First-principles data

When Ca3 O4 Sr1 (Pm-3m) is calculated with DFT (PBEsol), the static dielectric constant κ is 20.7.
When Ba1 Ca2 Sr2 Te5 (C2/m) is calculated with DFT (PBEsol), the static dielectric constant κ is 12.5.